Formula  Symmetry  Case  Theory  Remark  Result
Pb$_{2}$TeO$_{5}$  C2/c  -  derived from HSE06, and from the study of self-trapping (r²SCAN, with the carrier's self-interaction removed), with any spin-orbit correction  -  computed E$_{g}$ (incl. any SOC shift) − small electron polaron level depth 1.74 eV
ytterbium nickel indium germanide Yb$_{7}$Ni$_{4}$InGe$_{12}$  P4/m  -  r2SCAN  -  formation enthalpy -0.65 eV per atom
ZrTiSbP  P6$_{3}$mc  -  r2SCAN  -  phonon energy at 50% accumulation of the 77 K electrical resistivity 20 meV
calcium vanadium oxide CaV$_{2}$O$_{4}$  C222$_{1}$  -  r²SCAN+U  -  ⟨V$_{Bader}$⟩(Ca) 10.6 Å^3; ⟨V$_{Bader}$⟩(V) 8.0 Å^3; ⟨V$_{Bader}$⟩(O) 11.9 Å^3
P63/mmc SrAgP(0001) on P63/mmc MoSe2(0001)  -  -  r²SCAN+rVV10  -  work of separation (WoS) 0.695 J/m²; shortest distance across the interface 3.07 angstrom; dipole potential step across the interface -2.38 eV
TiSi$_{2}$O$_{6}$  C2/c  silicon interstitial (Si$_\text{i}$)  r²SCAN with HSE06 band edges  -  (2+/+) level relative to the valence band maximum 3.48 eV; (2+/+) level's depth below the conduction band minimum 1.74 eV
C$_{4}$H$_{4}$Br$_{2}$CuN$_{8}$O$_{6}$  P2$_{1}$/c  -  r²SCAN+rVV10  -  electron effective mass along an axis tilted 14 degrees from [10$\bar{1}$] 28 m_e; electron effective mass along an axis tilted 13 degrees from [101] 43 m_e
manganese tetraboride (MnB$_{4}$)  Pnnm  -  r2SCAN  -  Mn 3d partial density of states at the Fermi level per eV per Mn atom 0.16; B 2p partial density of states at the Fermi level per eV per B atom 0.026
Li4Mn3Sn(PO4)4  Pm  -  r²SCAN+U  -  paramagnetic Curie–Weiss temperature -36 K
vanadium tin platinum sulfide VSnPtS$_{6}$  P3m1  -  revTPSS  -  net magnetization 0.12 μ_B/atom
W$_{2}$MoSe$_{3}$STe$_{2}$  P1  ordered, space group P1, 46% unlike pairs  evGW0@r²SCAN  -  computed band gap E$_{g}$ 1.32 eV
Mg$_{2}$(BO$_{3}$)F  Pnma  hydrogen at an interstitial site (H$_\text{i}$), growth conditions giving the lowest defect formation energy  r²SCAN with HSE06 band edges  -  ΔE$_{f}$(q = +1) with the Fermi energy at the VBM -2.18 eV; ΔE$_{f}$(q = -1) with the Fermi energy at the VBM 6.12 eV
PtPd$_{2}$ intermetallic  Cmcm  lattice fixed to that of PtNi$_{2}$  WC  -  mean density of states in a window of roughly ±0.2 eV centred on E$_{F}$ 1.460 states/eV per atom
ytterbium nickel arsenide YbNi$_{4}$As$_{2}$  P4$_{2}$/mnm  -  r2SCAN  -  nearest-neighbour bond length d(Ni–As) 2.37 angstrom; nearest-neighbour bond length d(Yb–As) 2.86 angstrom
Cs$_{2}$NiPdCoS$_{4}$  C2/m  -  MACE-MPA-0 (machine-learned potential)  doubtful: it relaxed to a cell whose proportions differ from the given one's by over 8%  formation enthalpy -0.72 eV per atom
MgSi3P2  I-4m2  (001) surface  r2SCAN  -  γ$_{surf}$ 1.17 J/m²